{"compound": "β-yttrium disilicate", "method": "r2SCAN", "cell volume V [Å³]": 286.9, "number of atoms in the cell": 22}
{"compound": "K3Cr(PO4)2", "space_group": "C2/m", "method": "r2SCAN+U", "cell volume V [Å³]": 369.6, "number of formula units Z": 2}